Calculated properties

a-Al₀.₆₅Ti₀.₁₉Hf₀.₁₆O₁.₆₇₅
functional: r²SCAN+rVV10
remark: a learned potential made the glass
phonon entropy at 300 K: 1.78 k_B per atom
vibrational zero-point energy: 84.0 meV atom⁻¹

ordered CsTe₀.₇₅Se₀.₂₅ (No. 10)
functional: r²SCAN+rVV10, harmonic, at constant volume
harmonic heat capacity CV at 298 K (r2SCAN): 49.2 J/(mol K)

MgLaPd₄In₂ (No. 166)
functional: PBEsol+DMFT
linear specific heat coefficient γ: 8.104 mJ/(mol K²)

La₂Mg₅Ag₃ (No. 36)
functional: DFT (r2SCAN)
convex hull distance ΔE_hull: 38 meV atom⁻¹
cohesive energy (E_coh): 2.70 eV/atom
total DOS at the Fermi energy: 0.68 per eV per atom
bare linear specific-heat coefficient γb: 16.0 mJ/(mol K²)
mass density: 4.99 g/cm^3

CaTaN₂ (No. 166)
functional: r²SCAN, harmonic
r2SCAN first phonon gap ω_top/ω_bottom (no gap = 1): 1.12
r2SCAN ZPE: 62.5 meV atom⁻¹
r2SCAN phonon entropy Sph(298 K): 80.4 J/(mol K)

Ti2PdBi (P-3m1)
functional: r²SCAN+rVV10
convex hull distance ΔE_hull: 69 meV atom⁻¹
cohesive energy (E_coh): 4.55 eV/atom
total DOS at the Fermi energy: 0.62 per eV per atom
bare linear specific-heat coefficient γb: 5.84 mJ/(mol K²)
mass density: 8.17 g/cm^3
formation energy with SOC: -0.326 eV/atom

VMnP (P-62m)
functional: DFT (r2SCAN)
convex hull distance ΔE_hull: 10 meV atom⁻¹
cohesive energy (E_coh): 4.51 eV/atom
total DOS at the Fermi energy: 0.51 per eV per atom
bare linear specific-heat coefficient γb: 3.57 mJ/(mol K²)
mass density: 6.29 g/cm^3

Ca₂ZnAsP (No. 36)
functional: DFT (r2SCAN)
CV,m at 50 K: 31.0 J/(mol K)
CV,m at 100 K: 75.5 J/(mol K)
CV,m at 200 K: 108.0 J/(mol K)
CV,m at 298 K: 116.5 J/(mol K)
CV,m at 600 K: 122.5 J/(mol K)
CV,m at 1000 K: 124.0 J/(mol K)

BaGd₂CrO₅ (No. 71)
functional: r²SCAN+U
convex hull distance ΔE_hull: 102 meV atom⁻¹
total DOS at the Fermi energy: 0.15 per eV per atom
bare linear specific-heat coefficient γb: 3.06 mJ/(mol K²)
mass density: 7.74 g/cm^3

Ba₃Zn₂In₂Ge₄ (No. 164)
functional: DFT (r2SCAN)
convex hull distance ΔE_hull: 32 meV atom⁻¹
cohesive energy (E_coh): 3.20 eV/atom
total DOS at the Fermi energy: 0.08 per eV per atom
bare linear specific-heat coefficient γb: 2.0 mJ/(mol K²)
mass density: 5.72 g/cm^3

Cu₂ZnSiTe₂S₂ (No. 5)
functional: DFT (r2SCAN)
phonon contribution to the entropy (T = 50 K): 35.2 J/(mol K)
phonon contribution to the entropy (T = 100 K): 98.4 J/(mol K)
phonon contribution to the entropy (T = 200 K): 199.2 J/(mol K)
phonon contribution to the entropy (T = 298 K): 269.6 J/(mol K)
phonon contribution to the entropy (T = 600 K): 402.4 J/(mol K)
phonon contribution to the entropy (T = 1000 K): 503.2 J/(mol K)

Mg₈Rh₂Ag (No. 65)
functional: DFT (r2SCAN)
convex hull distance ΔE_hull: 67 meV atom⁻¹
cohesive energy (E_coh): 2.72 eV/atom
total DOS at the Fermi energy: 0.45 per eV per atom
bare linear specific-heat coefficient γb: 11.7 mJ/(mol K²)
mass density: 4.07 g/cm^3